First-principles data

Calculations on orthorhombic LiNH7B (Pnma, #62) with r2SCAN and r2SCAN+rVV10 (remark: has imaginary modes) yield an electronic permittivity of 2.22, a refractive index of 1.49, a birefringence of 0.038, a reflectance below the gap of 0.039, an electronic polarisability of 6.01 Å³ per formula unit and a highest polar longitudinal frequency of 3551 cm-1.

Calculations on tetragonal Na3PrN (sodium praseodymium nitride) (P4/nmm, #129) with r2SCAN yield an energy of formation of -0.6 eV/atom.

Calculations on tetragonal PbSrBr2Cl2 (P-4m2, #115) with AM05 yield an energy of formation of -1.7 eV/atom.

With HSE06, we obtain for rhombohedral CoLiC2O6 (R-3, #148) a volume of 9 Å³/atom.